ThSiTe in P4/nmm, no. 129 | DFT-r2SCAN | cell volume V (Z = 2) 162.7 Å³
InAlTe<sub>2</sub> in I4/mcm, no. 140 | r2SCAN+rVV10 | unit cell volume (16 atoms) 484.8 Å³
HgCd<sub>4</sub>Te<sub>5</sub> in R3m, no. 160 | r2SCAN+rVV10 | cell volume V (hexagonal axes) 1039 Å³ | number of formula units Z 3
V<sub>3</sub>GaC in Pnma, no. 62 | DFT-r2SCAN | unit-cell volume 245.0 Å³ | number of formula units Z 4
MnFe5 in P2/m | DFT-r2SCAN (remark: doubtful: the cell isn't fully relaxed) | unit-cell volume (Z = 1) 69.50 Å³ | volume per atom 11.58 Å³
Zn2InGa2 in P4/mbm | DFT-r2SCAN | cell volume V (Z = 2) 184.3 Å³
Rb2CdSi in Cmcm | DFT-HSE06 | cell volume V (16 atoms) 601.8 Å³
Au<sub>3</sub>In<sub>2</sub> in P-3m1, no. 164 | PET-MAD-S 1.6 (machine-learned potential) | unit cell volume 106.6 Å³ | number of atoms in the cell 5 | volume per atom 21.32 Å³